Calculated properties

When Sr6YRh(BO3)6 [R-3] (at 300 K) is calculated with DFT (r2SCAN), the cubic anharmonic force as a percentage of the harmonic force at classical thermal displacements is 13, the percentage contribution of four-phonon processes to the scattering of heat-carrying phonons is 10 and the coherence contribution to lattice thermal conductivity in percent is 18.
We ran DFT (r2SCAN) on Sr2Pd3Sn2 [C2/m] and found that its average atomic basin volume of strontium from Bader analysis is 20.6 Å^3, its average atomic basin volume of palladium from Bader analysis is 25.6 Å^3 and its average atomic basin volume of tin from Bader analysis is 27.3 Å^3.
We ran r²SCAN+rVV10 on TiAsTe4 [C2/m] and found that its cell volume per atom is 28.1 A^3/atom.
We ran DFT (r2SCAN) on the (01-12) surface of La2Ni3Ru [R-3m] (ending in half a plane of La over 2 Ni and, on the other side, ending in half a plane of La over NiRu) and found that its γ_avg is 1.19 J/m^2 and its directionally averaged mean tensile surface stress f is 2.0 N/m.
We ran r²SCAN+U on Ni3GeO6 [R3] and found that its cell volume per atom is 9.4 A^3/atom.
We ran r²SCAN with spin–orbit coupling on mobile electrons in La(CO3)F (lanthanum fluorocarbonate) [P-62m] (remark: The electrons are so heavy that they may hop rather than move in bands, which the calculation assumes) and found that its S at carrier concentration 1e+18 cm⁻³ and T = 300 K is -765 μV K⁻¹, its S at carrier concentration 1e+19 cm⁻³ and T = 300 K is -567 μV K⁻¹, its S at carrier concentration 1e+20 cm⁻³ and T = 300 K is -370 μV K⁻¹ and its S at carrier concentration 1e+21 cm⁻³ and T = 300 K is -179 μV K⁻¹.
We ran DFT-PBEsol on HgTe (mercuric telluride) [P6_3/mmc] and found that its electronic density of states near the Fermi level (within about 0.2 eV) is 0.425 states/eV per atom and its average Fermi velocity is 7.066 10⁵ m/s.
We ran r²SCAN+rVV10 on C9H7BrO2 [P1] and found that its elastic stiffness constant C45 is -2.8 GPa, its elastic stiffness constant C46 is -0.5 GPa and its elastic stiffness constant C56 is -2.2 GPa.
We ran DFT (r2SCAN) on the (112) face of TiNbMn4SnSb [P4/mmm] and found that its E_surf is 1.22 J/m^2.
When MnPd2Ag [P4/mmm] is calculated with DFT (r2SCAN), the resistivity × MFP, worst axis is 19.2 ×10⁻¹⁶ Ω m².
When electrons in LiZnPO4 [Pna21] is calculated with r²SCAN with spin–orbit coupling, the S at carrier concentration 1e+18 cm⁻³ and T = 300 K is -413 μV K⁻¹, the S at carrier concentration 1e+19 cm⁻³ and T = 300 K is -221 μV K⁻¹ and the S at carrier concentration 1e+20 cm⁻³ and T = 300 K is -72 μV K⁻¹.
When Mg8Mn3O11 [R-3m] (at 300 K) is calculated with r²SCAN+U, the grain-interior phonon thermal conductivity parallel to a at 100 nm grain size is 12 W/m-K, the κL ∥ b (within one 100 nm grain) is 12 W/m-K and the intragrain lattice thermal conductivity along c for a grain size of 100 nm is 4.4 W/m-K.